According to r²SCAN, Ga3 Pd2 Sm1 (P6/mmm) has a cell volume V of 105.5 Å³ and a number of formula units Z of 1. At the r2SCAN, at 300 K with vibrations level, chalcopyrite CuAlS2 (I-42d) shows a cell volume V of 296.8 Å³ and a number of atoms in the cell of 16. According to DFT-LDA, Al1 Ga1 S1 Se2 (Cm) has a cell volume V (10 atoms) of 213.2 Å³. According to GGA-PBE, Mg2 S1 Se1 (I-42d) has a cell volume V of 399.0 Å³, a number of formula units Z of 4 and a volume per atom of 24.94 Å³. At the rev-vdW-DF2 level, Cl2 O1 S1 (P21/m) shows a cell volume V (8 atoms) of 189.4 Å³. According to SOGGA11, Bi1 Ca2 O7 Sb1 (Imma) has a cell volume V (44 atoms) of 622.4 Å³. At the SCAN level, wurtzite GaN (P63mc) shows a cell volume V (4 atoms) of 45.59 Å³. At the r2SCAN+D3(BJ)-ATM level, S3 Y2 (R-3c) shows a cell volume V (hexagonal axes) of 754.3 Å³ and a number of atoms in the cell of 30. According to r²SCAN, Ba1 In1 O6 Sb1 Sr1 (F-43m) has a cell volume V (40 atoms) of 555.6 Å³. According to r²SCAN, Be1 F4 Sr1 (I41/amd) has a cell volume V (24 atoms) of 329.5 Å³. According to r2SCAN+rVV10, La1 O2 Tl1 (R-3m) has a cell volume V (hexagonal axes) of 463.0 Å³, a number of atoms in the cell of 24 and a volume per atom of 19.29 Å³. According to HSEsol, H2 Pt1 Rb1 (Cmcm) has a cell volume V of 322.8 Å³ and a number of formula units Z of 4. According to r²SCAN, Ag3 F8 (P-1) has a cell volume V of 166.4 Å³ and a number of atoms in the cell of 11. According to PET-OMAD-S (machine-learned potential), NbW2C2 (R-3m) has a cell volume V (hexagonal axes, Z = 3) of 177.0 Å³. According to r2SCAN+D3(BJ)-ATM, Sc2In2AlN5 (R3m) has a cell volume V (hexagonal axes) of 335.5 Å³, a number of formula units Z of 3 and a volume per atom of 11.18 Å³. According to r²SCAN, Hg2 S1 Se2 Te1 Zn2 (P3m1) has a cell volume V of 212.2 Å³ and a number of atoms in the cell of 8.